DFT results

[DFT-r2SCAN] tetragonal YC2 [I4/mmm]: compliances at 0 K (S11 + S12) = 3.88 1/TPa, compliances at 0 K (S13) = -0.22 1/TPa, compliances at 0 K (S33) = 2.19 1/TPa
[DFT-r2SCAN] TiVN2 [P4/mmm]: compliances at 0 K (S11 + S12) = 1.62 1/TPa, compliances at 0 K (S13) = -0.36 1/TPa, compliances at 0 K (S33) = 1.86 1/TPa
[r²SCAN+rVV10] PbSnTe2 [#160]: compliances at 0 K (S11 + S12) = 15.9 1/TPa, compliances at 0 K (S13) = -7.25 1/TPa, compliances at 0 K (S33) = 32.4 1/TPa
[DFT-r2SCAN] Sn3Ge [P-4m2]: compliances at 0 K (S11 + S12) = 13.0 1/TPa, compliances at 0 K (S13) = -5.85 1/TPa, compliances at 0 K (S33) = 18.7 1/TPa
[DFT-r2SCAN] Nb7B6C3 [#65]: compliances at 0 K (S11) = 2.02 1/TPa, compliances at 0 K (S22) = 1.94 1/TPa, compliances at 0 K (S33) = 2.32 1/TPa, compliances at 0 K (S12) = -0.30 1/TPa, compliances at 0 K (S13) = -0.59 1/TPa, compliances at 0 K (S23) = -0.50 1/TPa
[DFT-r2SCAN] TiAl3 [I4/mmm]: compliances at 0 K (S11 + S12) = 3.71 1/TPa, compliances at 0 K (S13) = -0.84 1/TPa, compliances at 0 K (S33) = 4.80 1/TPa
[DFT-r2SCAN] C54 titanium digermanide: compliances at 0 K (S11) = 4.74 1/TPa, compliances at 0 K (S22) = 4.26 1/TPa, compliances at 0 K (S33) = 3.48 1/TPa, compliances at 0 K (S12) = -0.25 1/TPa, compliances at 0 K (S13) = -1.23 1/TPa, compliances at 0 K (S23) = -0.46 1/TPa
[DFT-r2SCAN] BaSrTa2O7 [Immm]: compliances at 0 K (S11) = 3.48 1/TPa, compliances at 0 K (S22) = 3.21 1/TPa, compliances at 0 K (S33) = 7.87 1/TPa, compliances at 0 K (S12) = -0.49 1/TPa, compliances at 0 K (S13) = -1.55 1/TPa, compliances at 0 K (S23) = -1.02 1/TPa